DFT results

Crystal  Space group  System  Functional  Remark  Result  experiment
Cu3NbTe3Se  R3m  -  r²SCAN + spin-orbit coupling  The undoped crystal's own electrons and holes change the coefficient by 10 μV/K or more up to 10¹⁸ per cm³ at 900 K, and the second set's often at heavier doping and lower temperature too. Those values hang on the gap, and on giving electrons and holes the same relaxation time. r2SCAN usually makes a gap too narrow. HSE06 gives these bands a gap of 1.40 eV  undoped Seebeck coefficient (600 K) 288 μV/K; undoped Seebeck coefficient (900 K) 200 μV/K  -
W$_{2}$Mo$_{2}$Se$_{7}$S  P1  -  DFT-LDA  doubtful: it includes the strain energy of another functional's geometry  energy of mixing from WMoSe4 and WMoS4 in the Cm structure -0.301 meV/atom  -
Fe$_{2}$IrAl$_{3}$  P4/mmm  -  r2SCAN meta-GGA  -  net magnetic moment 0.00 μB per atom  -
α-vanadium(V) oxide  Pmmn  fluorine substitutional on oxygen ($\mathrm{F_{O}}$), 4e site at (0.25, 0.1, 0.49), most favorable growth conditions for the defect  r²SCAN+rVV10 with HSE06 band edges  -  formation energy with Fermi level at valence band top (charge +1) -2.03 eV; formation energy with Fermi level at valence band top (charge 0) 0.40 eV  -
zinc-blende CdTe  F-43m  temperature: 300  r²SCAN+rVV10  -  lattice thermal conductivity in its best direction at 300 K by the Boltzmann equation in r2SCAN 5.51 W/(m K); mean lattice thermal conductivity with one isotope of each element at 300 K by the Boltzmann equation in r2SCAN 5.65 W/(m K); share of the heat-carrying phonons' scattering that is by four-phonon collisions at 300 K by the Boltzmann equation in r2SCAN 35.7 %; free path beyond which half of the heat is carried at 300 K by the Boltzmann equation in r2SCAN 155.0 nm; lattice thermal conductivity along a at 300 K by the Boltzmann equation in r2SCAN 5.51 W/(m K); lattice thermal conductivity along b at 300 K by the Boltzmann equation in r2SCAN 5.51 W/(m K)  thermal conductivity 6.2 W/(m K)
interface between PtSn and amorphous Al$_{2}$O$_{3}$  -  -  r²SCAN with HSE06 band edges  a learned potential made the glass; doubtful  hole barrier 3.86 eV  -
C$_{18}$H$_{24}$CuN$_{2}$O$_{12}$  P$\bar{1}$  -  r²SCAN+rVV10  -  elastic constant (C24) -1.2 GPa; elastic constant (C25) -1.7 GPa; elastic constant (C26) 12.4 GPa; elastic constant (C34) 1.4 GPa; elastic constant (C35) -1.1 GPa; elastic constant (C36) 9.2 GPa  -
CrNi$_{2}$Ga$_{2}$  P4/nmm  -  r2SCAN meta-GGA  -  density 8.43 g/cm³; energy above competing phases 44 meV/atom; cohesive energy 3.97 eV/atom; states at Fermi level 0.40 per eV per atom  -
Mg3La2O6  R3m  -  r²SCAN+rVV10  -  hole mass (harmonic mean over directions) 2.659 m_e  -
Zr$_{2}$PdGa$_{3}$  P6$_{3}$/mmc  -  r2SCAN meta-GGA  -  nearest neighbours (Ga–Ga) 2.59 Å; nearest neighbours (Pd–Ga) 2.61 Å; nearest neighbours (Zr–Zr) 2.99 Å  -
Sr3BiMnO6  P21/c  -  r²SCAN+U  -  energy above hull 0.0 meV/atom; density 6.14 g/cm³; formation energy with spin-orbit coupling -2.515 eV/atom  -
Zr$_{28.8}$Y$_{5.5}$O$_{65.8}$ glass  -  -  r²SCAN+rVV10  a learned potential made the glass  harmonic heat capacity (500 K) 0.538 J/(g K); harmonic heat capacity (600 K) 0.555 J/(g K)  -
NdAlO$_{3}$(01$\bar{1}$2) (R$\bar{3}$c)/BiVO$_{4}$(010) (C2/c)  -  -  r²SCAN+rVV10  -  shortest distance across 2.08 Å  -
Fr$_{2}$VI$_{5}$  Fmm2  -  HSE06 hybrid DFT  -  computed least direct gap 2.00 eV; computed band gap with spin-orbit coupling 1.88 eV  -
ZrRhSn  P$\bar{6}$2c  -  r²SCAN+DMFT at 600 K with a fixed double counting  -  magnetic ions' share of the states at the poorer edge of the gap by DMFT, taken as 0 if there is no gap or a wide band sets it 0.00 %  -
SrPaNbO$_{6}$  P$\bar{3}$1c  -  r²SCAN shifted to the HSE06 gap  -  onset of direct absorption at 1 per μm 5.09 eV; computed onset above band gap 0.12 eV; onset of direct absorption at 10 per μm 5.38 eV; direct absorption at 589 nm 0.00 per μm; efficiency of an ideal solar cell 0.5 μm thick by direct absorption 0.0 %  -
Pb$_{3}$Mn$_{5}$V$_{2}$O$_{16}$  P$\bar{3}$m1  -  r²SCAN+U  -  energy above hull 0.0 meV/atom; density 6.43 g/cm³; formation energy with spin-orbit coupling -1.962 eV/atom  -
Rb$_{2}$InScS$_{4}$  P2/m  -  r2SCAN meta-GGA  -  density 3.817 g/cm³; mean distance to the nearest neighbour 2.797 Å; lattice constant a 6.783 Å; lattice constant b 3.876 Å; lattice constant c 7.934 Å; β of the conventional cell 106.8 °  -
BaY$_{4}$S$_{6}$  Cmcm  -  r2SCAN meta-GGA  -  computed band gap 0.00 eV  -
DyCuGe  P6$_{3}$mc  hole carriers  r²SCAN + spin-orbit coupling  The undoped crystal's own electrons and holes change the coefficient by 10 μV/K or more up to 10²¹ per cm³ at 300 K, up to 10²¹ at 600 K and up to 10²¹ at 900 K, and the second set's often at heavier doping and lower temperature too. Those values, of which some even have their sign reversed, hang on the overlap, and on giving electrons and holes the same relaxation time. r2SCAN can close a real gap. In the DFT code and without spin-orbit coupling, HSE06 gives these bands no gap  highest power factor over relaxation time (300 K) 0.20 ×10¹⁰ W/(m K² s); highest power factor over relaxation time (600 K) 0.51 ×10¹⁰ W/(m K² s); highest power factor over relaxation time (900 K) 0.65 ×10¹⁰ W/(m K² s)  -
Cu$_{2}$ZrTeS$_{2}$  C2/m  -  r²SCAN + spin-orbit coupling  The undoped crystal's own electrons and holes change the coefficient by 10 μV/K or more up to 10¹⁹ per cm³ at 600 K and up to 10¹⁹ at 900 K, and the second set's often at heavier doping and lower temperature too. Those values hang on the gap, and on giving electrons and holes the same relaxation time. r2SCAN usually makes a gap too narrow. HSE06 gives these bands a gap of 0.65 eV  undoped conductivity over relaxation time (300 K) 0.017 ×10¹⁸ per Ω m s; undoped conductivity over relaxation time (600 K) 0.52 ×10¹⁸ per Ω m s; undoped conductivity over relaxation time (900 K) 2.0 ×10¹⁸ per Ω m s  -
NaInS$_{2}$(10$\bar{1}$4) (R$\bar{3}$m)/Bi$_{2}$GeTe$_{4}$(0001) (R$\bar{3}$m)  -  -  r²SCAN+rVV10 with HSE06 band edges  -  valence offset (film less substrate) -0.80 eV  -
calcium selenate  I4$_{1}$/a  -  r2SCAN meta-GGA  -  field gradient Vzz (Ca) -0.104 ×10²¹ V/m²; field gradient's asymmetry (Ca) 0.00; quadrupole coupling size (Ca) 0.103 MHz; highest NQR line (Ca) 0.022 MHz; field gradient Vzz (Se) 1.76 ×10²¹ V/m²; field gradient's asymmetry (Se) 0.00  -
AgHgPS$_{4}$  Pc  (10$\bar{1}$) facet, outermost layer S, subsurface 2 S, from the bulk band edges  r2SCAN meta-GGA  -  surface ionization energy 6.47 eV  -